Simulation summary

orthorhombic Ga2Rh5As (100) (Pbam), outermost layer Rh, subsurface Rh and Ga / r2SCAN meta-GGA / outward displacement of the outermost Rh atoms relative to the slab centre -0.26 Å
orthorhombic AuLa (110) (Cmcm), outermost layer La, subsurface Au / r2SCAN meta-GGA / outward displacement of the outermost La atoms relative to the slab centre -0.22 Å
trigonal ZrHf2C3 (10-12) (P-3m1), outermost layer ZrHf2C3, subsurface ZrHf2C3 / r2SCAN meta-GGA / outward displacement of the outermost C atoms relative to the slab centre -0.01 Å / outward displacement of the outermost Hf atoms relative to the slab centre -0.10 Å / outward displacement of the outermost Zr atoms relative to the slab centre -0.06 Å
tetragonal Zn3MgTe4 (001) (I-42m), outermost layer half a plane of Zn, subsurface 2 Te / r²SCAN+rVV10 / outward displacement of the outermost Zn atoms relative to the slab centre -1.37 Å
orthorhombic Fe5CaO7 (130) (Cmcm), outermost layer CaO (out of CaO3), subsurface 2 O, 2 Fe, 2 O (out of CaO3), 2 Fe, 2 O, 2 Fe, 2 O, 2 Fe, CaO3, 2 Fe, 2 O, 2 O, 2 Fe, CaO3 and 2 Fe / r²SCAN+U / outward displacement of the outermost Ca atoms relative to the slab centre -0.01 Å / outward displacement of the outermost O atoms relative to the slab centre 0.18 Å
β-V4As3 (10-1), outermost layer As, subsurface V and VAs / r2SCAN meta-GGA / outward displacement of the outermost As atoms relative to the slab centre 0.10 Å
monoclinic Ru2Gd5 (110) (C2/c), outermost layer Gd, subsurface Ru / r2SCAN meta-GGA / outward displacement of the outermost Gd atoms relative to the slab centre -0.35 Å
tetragonal SnAg3 (101) (I4/mmm), outermost layer half a plane of Sn, subsurface Ag / r2SCAN meta-GGA / outward displacement of the outermost Sn atoms relative to the slab centre -0.26 Å
monoclinic RhZnF5 (110) (C2/c), outermost layer Zn, subsurface F / r2SCAN meta-GGA / outward displacement of the outermost Zn atoms relative to the slab centre -1.49 Å
BiAsSe (Pnma), (101) surface, ending in Se over Bi / r²SCAN+rVV10 / outward displacement of the outermost Se atoms relative to the slab centre 0.15 Å
tetragonal NiCoSi4 (101) (P4/mmm), outermost layer 2 Si, subsurface CoNi / r2SCAN meta-GGA / outward displacement of the outermost Si atoms relative to the slab centre -0.12 Å
hexagonal Bi2NiZr6 (10-10) (P-62m), outermost layer Zr, subsurface Bi / r2SCAN meta-GGA / outward displacement of the outermost Zr atoms relative to the slab centre -0.39 Å
monoclinic Ni2Co3Fe2 (100) (C2/m), outermost layer Fe, subsurface Co / r2SCAN meta-GGA / outward displacement of the outermost Fe atoms relative to the slab centre -0.16 Å
Mg2NiRh5B2 (P4/mbm), (110) surface, ending in half a plane of Ni over MgRh2 / r2SCAN meta-GGA / outward displacement of the outermost Ni atoms relative to the slab centre -0.06 Å
Ba2NbO4 (I4/mmm), (001) surface, ending in O over Ba / r2SCAN meta-GGA / outward displacement of the outermost O atoms relative to the slab centre -0.10 Å
monoclinic YSbF8 (101) (P2_1/m), outermost layer 2 F, subsurface 2 F and F / r2SCAN meta-GGA / outward displacement of the outermost F atoms relative to the slab centre 0.04 Å
rhombohedral Ga4CdSb4Se (11-20) (R3m), outermost layer Ga4CdSb4Se, subsurface Ga4CdSb4Se / r²SCAN+rVV10 / outward displacement of the outermost Cd atoms relative to the slab centre -0.52 Å / outward displacement of the outermost Sb atoms relative to the slab centre 0.29 Å / outward displacement of the outermost Ga atoms relative to the slab centre -0.50 Å / outward displacement of the outermost Se atoms relative to the slab centre 0.12 Å
trigonal Zn2Cu2Sr3As4 (10-10) (P-3m1), outermost layer half a plane of Sr, subsurface CuZnAs2 / r2SCAN meta-GGA / outward displacement of the outermost Sr atoms relative to the slab centre -0.20 Å
cubic HfS2 (111) (Fd-3m), outermost layer half a plane of Hf, subsurface 4 S / r2SCAN meta-GGA / outward displacement of the outermost Hf atoms relative to the slab centre -0.38 Å
orthorhombic Cu2SiSe3 (110) (Cmc2_1), outermost layer CuSiSe2, subsurface Cu2Se2 / r2SCAN meta-GGA / outward displacement of the outermost Cu atoms relative to the slab centre -0.64 Å / outward displacement of the outermost Si atoms relative to the slab centre -0.69 Å / outward displacement of the outermost Se atoms relative to the slab centre 0.14 Å
monoclinic GaCaLiN2 (102) (P2_1/c), outermost layer LiGa, subsurface N / r2SCAN meta-GGA / outward displacement of the outermost Ga atoms relative to the slab centre -0.33 Å / outward displacement of the outermost Li atoms relative to the slab centre 0.03 Å
rhombohedral TiZrPb2O6 (11-20) (R3m), outermost layer O, subsurface half a plane of O and Pb2ZrTiO2 / r2SCAN meta-GGA / outward displacement of the outermost O atoms relative to the slab centre -0.34 Å
rhombohedral Tl6TeO6 (11-20) (R-3), outermost layer Tl, subsurface O / r2SCAN meta-GGA / outward displacement of the outermost Tl atoms relative to the slab centre 0.74 Å
monoclinic MoO2 (P21/c), (010) surface, ending in O over O and 2 Mo / r2SCAN meta-GGA / outward displacement of the outermost O atoms relative to the slab centre 0.15 Å